Computed values

## monoclinic AlNbO4 [C2/m]
DFT (r2SCAN) results
lowest optical phonon at the zone centre (negative if imaginary): 124.9 cm⁻¹
mean electronic relative permittivity: 3.899
long-wavelength refractive index (mean over directions): 1.975

## BiGa2S4 [P4/nnc, tetragonal], (101) surface, outermost layer a half layer of S, subsurface a half layer of Ga, a half layer of S, S, Ga, S and Bi, from the bulk band edges
hybrid DFT (HSE06) results
surface electron affinity: 3.53 eV

## Ba2BiFeS5 [Pnma, orthorhombic], at 600 K
r2SCAN+rVV10 results
frequency below which heat is carried in 100 nm grains (50%): 32 cm-1
frequency below which heat is carried in 100 nm grains (90%): 81 cm-1

## Cs6Cr2O7 [P21/c], (10-2) surface, ending in CsO over Cs, from the bulk band edges
hybrid DFT (HSE06) results
remark: The ionisation energy lies outside the usual range, so it may be wrong
surface ionization energy: 2.28 eV